Task: estimate the r2SCAN+rVV10 result for the Mössbauer signal from 57Fe nuclei in C6H6FeN3O2S (P-1).
Answer: Fe isomer shift δ (vs. α-Fe) -0.16 mm/s, QS(Fe) 0.84 mm/s, main component Vzz of the EFG tensor at Fe 4.86 ×10²¹ V/m² and (Vxx − Vyy)/Vzz at the Fe site 0.49

Task: estimate the DFT (r2SCAN) result for the Mössbauer signal from 57Fe nuclei in Zn3FeTi8 (P4/mmm).
Answer: Fe isomer shift δ (vs. α-Fe) -0.26 mm/s, QS(Fe) -0.05 mm/s, main component Vzz of the EFG tensor at Fe -0.31 ×10²¹ V/m² and (Vxx − Vyy)/Vzz at the Fe site 0.00